Computed values

Compound & Symmetry & Case & Theory & Remark & Energy of formation [eV per atom] & experiment \\
\hline
SiSnSr2Zn2 & P-6m2 & - & r2SCAN meta-GGA & - & -0.5 & - \\
Sn5Te6 & R-3m & - & HSE06+D3 & - & -0.3 & - \\
Pt8Zn & P-3m1 & - & r2SCAN meta-GGA & - & -0.2 & - \\
C8H15N3O2S & P-1 & - & r²SCAN+rVV10 & - & -0.3 & - \\
AgPtSr4 & C2/c & - & r2SCAN meta-GGA & - & -0.4 & - \\
Se2Si2TiZr & P4mm & - & PET-MAD-S 1.6 (machine-learned potential) & - & -1.1 & - \\
K2Fe(SO4)2·2H2O & P-1 & - & r²SCAN+U & - & -1.7 & - \\
C14Ca5Fe4MgO40 & P-1 & - & r²SCAN+U & - & -2.0 & - \\
Pt4RhV5 & P4/mmm & - & optB88-vdW & doubtful: it includes the strain energy of another functional's geometry & -0.5 & - \\
KTcO3 & Pm-3m & - & r²SCAN+rVV10 & - & -1.9 & - \\
Pt5TaZn & P4/mmm & - & r2SCAN meta-GGA & - & -0.6 & - \\
C6H2F4 & P21/c & - & mBEEF & doubtful: it includes the strain energy of another functional's geometry & -0.7 & - \\
Al8Ir2W & Immm & - & MACE-MPA-0 (machine-learned potential) & - & -0.5 & - \\
Ba3SrGe2Se8 & Pm & - & GGA-PBEsol & - & -1.4 & - \\
Ag2BaGe2 & I4/mmm & - & r2SCAN meta-GGA & - & -0.4 & - \\
BP0.476As0.524O4 & I-4 & random-alloy phase & r2SCAN meta-GGA & - & -2.1 & - \\
CuSb & P63/mmc & - & r²SCAN+rVV10 & - & 0.0 & - \\
C8O4S2 & Pca21 & - & rVV10 & - & -0.2 & - \\
O12S3Y2 & C2/c & - & r2SCAN meta-GGA & - & -2.3 & O12S3Y2 (phase not stated): formation enthalpy -3952 kJ/mol (298 K) \\
C14H14F2N2NiO10S2 & P-1 & - & r²SCAN+rVV10 & - & -0.6 & - \\
Bi4Sn2Te9 & P-3m1 & no spin & r²SCAN+rVV10 & - & -0.3 & - \\
K2ThPuSe4 & P2/m & - & r²SCAN+rVV10 & - & -1.8 & - \\
Fe2O9RhSr3 & P4/mmm & - & r²SCAN+U & - & -2.1 & - \\
NS3Y4 & Cmmm & - & GGA-PBEsol & - & -2.0 & - \\